Computed values

r²SCAN run on HfTiWC2 in R3m finished: volume of the conventional unit cell (hexagonal axes, Z = 3) = 187.7 Å³
GGA-PBEsol run on CdZn3Se2STe in Cm finished: unit-cell volume (16 atoms) = 387.4 Å³
GGA-PBEsol run on Li7BaZn in Pmm2 finished: unit cell volume (Z = 1) = 211.8 Å³
GGA-PBEsol run on SnGeSiO6 in P2 finished: cell volume V = 155.4 Å³, number of formula units Z = 1
SevenNet-0 (machine-learned potential) run on ilmenite-type ZnSnO3 in R-3 finished: unit cell volume (hexagonal axes, Z = 6) = 357.5 Å³
r2SCAN+rVV10 run on LiScP2S6 in P-31c finished: unit-cell volume (Z = 2) = 415.6 Å³
GGA-PBE run on BaHfO2 in R3m finished: unit cell volume (hexagonal axes) = 246.0 Å³, number of formula units Z = 3
GGA-PBEsol run on InGa3N4 in Pmm2 finished: unit cell volume = 98.43 Å³, number of formula units Z = 1, volume per atom = 12.30 Å³
GGA-PBE run on beta-MoB2 in R-3m finished: cell volume (hexagonal axes, Z = 6) = 165.4 Å³, volume per atom = 9.190 Å³
GGA-PBEsol run on La2Pd2Au3 in C2/m finished: unit cell volume = 292.2 Å³, number of formula units Z = 2, volume per atom = 20.87 Å³
GGA-PBEsol run on Pb5Mg2Se2Te5 in R3m finished: cell volume V (hexagonal axes) = 1248 Å³, number of formula units Z = 3
GGA-PBEsol run on Ta2NbV3AsP5 in Cm finished: volume of the unit cell (24 atoms) = 347.6 Å³, volume per atom = 14.49 Å³